DFT results

crystal; space group; system; theory; remark; result
barium manganese titanium oxide Ba3MnTi2O8; P-3m1; -; r2SCAN+U; -; "minimum titanium–oxygen bond distance d_min 1.78 Å; minimum manganese–oxygen bond distance d_min 2.20 Å; minimum barium–oxygen bond distance d_min 2.46 Å"
Co5CuAl6; Cmmm; (010) surface, 6.1 Å film; r2SCAN meta-GGA; -; "spin polarisation near the Fermi level -11.96 %; largest on-site spin moment 0.752 Bohr magnetons"
intermetallic Y2RhIn; P4/mmm; -; r2SCAN meta-GGA; -; "reflectance dip wavelength 430 nm; reflectance at the dip 42 %"
Ca4AuSnN2; Amm2; -; r2SCAN meta-GGA; -; "lightness in the CIE L*a*b* color space 63; colour parameter a* -1; CIE 1976 b* coordinate -9; C* value in CIELAB color space 9"
strontium fluoride SrF4; C2/m; -; r2SCAN meta-GGA; -; incompressibility 37 GPa
sodium lithium mercury oxide NaLiHgO2; P3m1; -; r2SCAN+SOC; -; "energy separation of the spin-split valence bands 52 meV; coefficient α of the SOC-induced valence-band spin splitting 0.12 eV Å; energy separation of the spin-split conduction bands 0.00 meV; conduction-band spin-splitting constant α 0.28 eV Å"
intermetallic Ca5Zn3; I4/mcm; dilute Si solute; r2SCAN meta-GGA; it replaces Zn; "ΔH_sol at saturation 0.24 eV; ΔV -11.4 Å³ per solute atom"
Ca2CN2I2; C2/m; -; r2SCAN+rVV10; -; "electric field gradient Vzz at Ca 1.50 ×10²¹ V/m²; (Vxx − Vyy)/Vzz at the Ca site 0.92; absolute value of eQV_zz/h at the calcium nucleus 1.48 MHz; highest pure quadrupole resonance frequency of calcium 0.289 MHz; electric field gradient Vzz at C -4.34 ×10²¹ V/m²; (Vxx − Vyy)/Vzz at the C site 0.07"
intermetallic ZrIr2Co; P4/mmm; -1.2% biaxial strain in the (100) plane; PET-OMat-S (machine-learned potential); -; volume per atom 14.7 Å^3/atom
thallium palladium fluoride Tl3PdF6; I4/m; -; r2SCAN shifted to the HSE06 gap; -; "calculated optical absorption onset relative to Eg 0.13 eV; optical absorption edge at 10 μm⁻¹ (direct transitions only) 2.71 eV; direct optical absorption coefficient α at λ = 589 nm 0.91 per μm; maximum theoretical PV efficiency for a 0.5-micrometer-thick absorber (direct absorption only) 18.5 %"
RaAuSeF; P4/nmm; -1.5% biaxial strain in the (110) plane; mTASK; -; calculated direct band gap 1.205 eV
barium gold arsenide BaAuAs; P-6m2; -; GGA-PBEsol; -; E_f -0.94 eV atom⁻¹
strontium chromium nickel phosphide SrCrNiP2; I-4m2; -; r2SCAN meta-GGA; -; "d ln μ/d ln V of the magnetic moment μ 1.26; modulus of hydrostatic compression 76.5 GPa"
BaSb2S4; P2_1/c; at 300 K; r2SCAN+rVV10; -; "intragrain lattice thermal conductivity along a for a grain size of 100 nm 0.70 W m-1 K-1; intragrain lattice thermal conductivity along b for a grain size of 100 nm 0.58 W m-1 K-1; lattice thermal conductivity along the c axis within a single 100 nm grain 0.49 W m-1 K-1"
barium palladium zinc silicide BaPdZnSi2; I-4m2; -; r2SCAN meta-GGA; -; "optical dielectric constant (real part, 633 nm) 3.5; imaginary part of the dielectric function at 633 nm 14"
indium gallium nitride In3GaN4; Cm; -; r2SCAN, harmonic; -; RMS displacement of In along one axis at 298 K (r2SCAN) 0.0704 Å